First-principles data

When PbSb2SnO6 (R3) is calculated with MACE-MPA-0+D3(BJ) (machine-learned potential), the cell volume (hexagonal axes) is 560.7 Å³, the number of atoms in the cell is 30 and the volume per atom is 18.69 Å³.
We ran BLYP on CsLaSeTe (R3m) and found that its conventional cell volume (hexagonal axes) is 514.2 Å³ and its number of atoms in the cell is 12.
When Al₃Pd₄ (Immm) is calculated with r2SCAN+SOC, the volume of the conventional unit cell (Z = 2) is 204.4 Å³ and the volume per atom is 14.60 Å³.
We ran MS-PBEl on Hg₂SbZr (I4̄m2) and found that its unit-cell volume is 176.5 Å³, its number of atoms in the cell is 8 and its volume per atom is 22.06 Å³.
When Al₃C₂Zr₅ (I4/mmm) is calculated with DFT (r2SCAN), the volume of the unit cell (Z = 2) is 350.6 Å³.
When Ca₂Fe₂O₅ (C2/c) is calculated with r2SCAN+U, the cell volume (36 atoms) is 431.3 Å³.
We ran DFT-PBEsol on O₄ScTa (P2₁2₁2) and found that its volume of the conventional unit cell (Z = 2) is 139.6 Å³ and its volume per atom is 11.63 Å³.
When SrLa3 (Pm-3m) is calculated with DFT-PBEsol, the cell volume (Z = 1) is 148.7 Å³.
When B₄Be₂Zr₃ (C2/m) is calculated with DFT (r2SCAN), the unit cell volume is 201.4 Å³ and the number of formula units Z is 2.
We ran DFT (r2SCAN) on Pb2OF2 (P42/nmc) and found that its volume of the conventional unit cell is 384.8 Å³ and its number of atoms in the cell is 20.
We ran r2SCAN+rVV10 on In3TaS2 (R3m) and found that its volume of the unit cell (hexagonal axes, 18 atoms) is 400.5 Å³ and its volume per atom is 22.25 Å³.
When In₂NiY (Cmcm) is calculated with r2SCAN+rVV10, the volume of the unit cell is 325.1 Å³, the number of atoms in the cell is 16 and the volume per atom is 20.32 Å³.
When W2VMoS8 (Imm2) is calculated with rev-vdW-DF2, the cell volume (24 atoms) is 423.0 Å³ and the volume per atom is 17.62 Å³.
We ran DFT (r2SCAN) on Al₂Nb₃ (P4/mbm) and found that its unit cell volume (10 atoms) is 171.1 Å³ and its volume per atom is 17.11 Å³.
When filled beta-cristobalite-type CsTaN2 (Fd-3m) is calculated with optB88-vdW, the unit cell volume is 712.5 Å³, the number of atoms in the cell is 32 and the volume per atom is 22.27 Å³.
We ran DFT-PBEsol on RuOs (Pmma) and found that its volume of the unit cell is 54.40 Å³ and its number of atoms in the cell is 4.